First-principles data

We ran r²SCAN+U on CuMnO2 [C2/m] and found that its elastic stiffness constant C11 is 134 GPa, its elastic stiffness constant C12 is 57.5 GPa, its elastic stiffness constant C13 is 91.1 GPa, its elastic stiffness constant C22 is 259 GPa, its elastic stiffness constant C23 is 109 GPa and its elastic stiffness constant C33 is 400 GPa.

We ran r²SCAN on HfIrGa [P6̄2m, no. 189] and found that its elastic stiffness constant C11 is 329 GPa, its elastic stiffness constant C12 is 153 GPa, its elastic stiffness constant C13 is 146 GPa, its elastic stiffness constant C33 is 201 GPa and its elastic stiffness constant C44 is 101 GPa.

When Mg(NH₃)₂Cl₂ [Imma, no. 74] is calculated with r²SCAN+rVV10, the elastic stiffness constant C44 is 16.2 GPa, the elastic stiffness constant C55 is 15.2 GPa and the elastic stiffness constant C66 is 9.4 GPa.

When ZnGa₂Te₂Se₂ [C2, no. 5] is calculated with r²SCAN+rVV10 and r²SCAN, the elastic stiffness constant C11 is 95.1 GPa, the elastic stiffness constant C12 is 32.7 GPa, the elastic stiffness constant C13 is 12.2 GPa, the elastic stiffness constant C22 is 61.2 GPa, the elastic stiffness constant C23 is 32.2 GPa and the elastic stiffness constant C33 is 70.7 GPa.

We ran r²SCAN on CdZnS2 [Pmc21] and found that its elastic stiffness constant C11 is 98.9 GPa, its elastic stiffness constant C12 is 53.5 GPa, its elastic stiffness constant C13 is 43.6 GPa, its elastic stiffness constant C22 is 104 GPa, its elastic stiffness constant C23 is 48.4 GPa and its elastic stiffness constant C33 is 120 GPa.

We ran r²SCAN+rVV10 on BaSr5Te6 [C2/m] and found that its elastic stiffness constant C46 is 10.8 GPa.

When Ag₃(PO₄)₂ [P1, no. 1] is calculated with r²SCAN, the elastic stiffness constant C24 is 0.7 GPa, the elastic stiffness constant C25 is -3.2 GPa, the elastic stiffness constant C26 is 5.3 GPa, the elastic stiffness constant C34 is 9.8 GPa, the elastic stiffness constant C35 is -0.3 GPa and the elastic stiffness constant C36 is -4.5 GPa.

When Ba₂Ga₃Sn [Pmm2, no. 25] is calculated with r²SCAN, the elastic stiffness constant C44 is 28.0 GPa, the elastic stiffness constant C55 is 38.8 GPa and the elastic stiffness constant C66 is 29.0 GPa.

We ran r²SCAN on SrPt2Zn [R-3m] and found that its elastic stiffness constant C11 is 201 GPa, its elastic stiffness constant C12 is 78.8 GPa, its elastic stiffness constant C13 is 78.3 GPa, its elastic stiffness constant C33 is 197 GPa, its elastic stiffness constant C44 is 38.6 GPa and its elastic stiffness constant C14 is 3.4 GPa.

When CoIrGa₂ [Fm3̄m, no. 225] is calculated with r²SCAN, the elastic stiffness constant C11 is 256 GPa, the elastic stiffness constant C12 is 172 GPa and the elastic stiffness constant C44 is 91.6 GPa.

We ran r²SCAN on Nb₆WMo₅ [Immm, no. 71] and found that its elastic stiffness constant C44 is 57.0 GPa, its elastic stiffness constant C55 is 122 GPa and its elastic stiffness constant C66 is 56.9 GPa.

When La₂NiPtO₆ [C2/m, no. 12] is calculated with r²SCAN+U (remark: elastically unstable), the elastic stiffness constant C44 is 46.2 GPa, the elastic stiffness constant C55 is 67.2 GPa, the elastic stiffness constant C66 is 15.4 GPa, the elastic stiffness constant C15 is 0.0 GPa, the elastic stiffness constant C25 is -23.7 GPa and the elastic stiffness constant C35 is -29.3 GPa.